First-principles data

tetragonal CaPt2O4 (No. 131) by r2SCAN → spectral width of the hyperbolic regime 0.43 eV, average interband contribution to Im(ε) in the 800–2500 nm range 20
tetragonal MgTiRh (No. 129) by r2SCAN → spectral width of the hyperbolic regime 0.00 eV, average interband contribution to Im(ε) in the 800–2500 nm range 38
InBi4 (C2/m) by r²SCAN+rVV10 → spectral width of the hyperbolic regime 0.00 eV, average interband contribution to Im(ε) in the 800–2500 nm range 71
trigonal ordered ZnGa1.75Al0.25 (No. 164) by r2SCAN → spectral width of the hyperbolic regime 0.00 eV, average interband contribution to Im(ε) in the 800–2500 nm range 55
tetragonal YbPt2Si2 (No. 139) by r2SCAN → spectral width of the hyperbolic regime 0.00 eV, average interband contribution to Im(ε) in the 800–2500 nm range 39
Y2Mg2Cu3 (C2/m) by r2SCAN → spectral width of the hyperbolic regime 0.00 eV, average interband contribution to Im(ε) in the 800–2500 nm range 43
Pd7In5 (C2/m) by r2SCAN → spectral width of the hyperbolic regime 0.00 eV, average interband contribution to Im(ε) in the 800–2500 nm range 25
tetragonal Fe2RhPt (No. 123) by r2SCAN → spectral width of the hyperbolic regime 0.01 eV, average interband contribution to Im(ε) in the 800–2500 nm range 38
monoclinic Ca2Au2In3Al (No. 8) by r2SCAN → spectral width of the hyperbolic regime 0.00 eV, average interband contribution to Im(ε) in the 800–2500 nm range 29
hexagonal La6NiAl2 (No. 189) by r2SCAN → spectral width of the hyperbolic regime 0.00 eV, average interband contribution to Im(ε) in the 800–2500 nm range 62
orthorhombic La3Ir2Ga3 (No. 63) by r2SCAN → spectral width of the hyperbolic regime 0.00 eV, average interband contribution to Im(ε) in the 800–2500 nm range 40
YPt5 (P6/mmm) by r2SCAN → spectral width of the hyperbolic regime 0.00 eV, average interband contribution to Im(ε) in the 800–2500 nm range 46